First-principles data

r2SCAN+U gives Mo3Mg4O12 [Pnma] a unit cell volume of 931.0 Å³, a number of formula units Z of 4 and a volume per atom of 12.25 Å³.
r²SCAN gives KCs2SbF6 [Fm-3m] a unit cell volume (40 atoms) of 848.4 Å³.
PET-MAD-S 1.6 (machine-learned potential) predicts that Cu2GeSSe2 [Imm2] has a unit cell volume (12 atoms) of 245.8 Å³.
SevenNet-0 (machine-learned potential) predicts that Fe3Co4 [Fmmm] has a unit cell volume (Z = 4) of 303.8 Å³.
r²SCAN predicts that AuNi3Sn3 [Cm] has a unit cell volume (Z = 2) of 241.4 Å³.
r²SCAN predicts that Ac2Ti2O7 [Cmc21] has a unit cell volume of 585.6 Å³ and a number of atoms in the cell of 44.
GGA-PBE predicts that AlO2H [Pnnm] has a unit cell volume of 56.80 Å³, a number of formula units Z of 2 and a volume per atom of 7.100 Å³.
PET-OMat-S (machine-learned potential) predicts that Mg4AsSe2I [I-4] has a unit cell volume (16 atoms) of 471.1 Å³.
r²SCAN gives PdNiCo2 [P4/nmm] a unit cell volume (Z = 2) of 95.36 Å³ and a volume per atom of 11.92 Å³.
GGA-PBEsol gives ZnSrSi [P63/mmc] a unit cell volume (6 atoms) of 138.6 Å³ and a volume per atom of 23.10 Å³.
r²SCAN gives AlCuTeO6 [P42nm] a unit cell volume (18 atoms) of 178.9 Å³.
GGA-PBEsol predicts that CuFe4Ta5 [P4/mmm] has a unit cell volume of 140.3 Å³ and a number of formula units Z of 1.